At the PBEsol+DMFT level, CrAs$_{2}$ in Cmc2$_{1}$, orthorhombic shows a Sommerfeld parameter γ of 4.305 mJ/(mol K²).

According to PBEsol+DMFT, Ni$_{5}$Sn in Cmmm, orthorhombic has a Sommerfeld parameter γ of 31.056 mJ/(mol K²).